First-principles data

| compound | space group | functional | result |
|---|---|---|---|
| Hg2Mn2SF6 | Fd-3m | r2SCAN+U | F-site field-gradient asymmetry parameter 0.63 |
| ZnCo2S4 | Fd-3m | r2SCAN | S-site field-gradient asymmetry parameter 0.00; S NQCC (absolute value) 2.32 MHz; maximum sulfur nuclear quadrupole resonance (NQR) frequency 1.16 MHz |
| RhPt intermetallic | P4/mmm | r2SCAN | Rh-site field-gradient asymmetry parameter 0.00 |
| La2NiGa4Sn2 intermetallic | I4/mmm | r2SCAN | Ga-site field-gradient asymmetry parameter 0.40; Ga NQCC (absolute value) 4.05 MHz; maximum gallium nuclear quadrupole resonance (NQR) frequency 2.08 MHz; electric field gradient (EFG) Vzz at tin nuclei 3.57 ×10²¹ V/m²; Sn-site field-gradient asymmetry parameter 0.00 |
| palladium gold silicide (Pd5AuSi) | P4/mmm | r2SCAN | Si-site field-gradient asymmetry parameter 0.00 |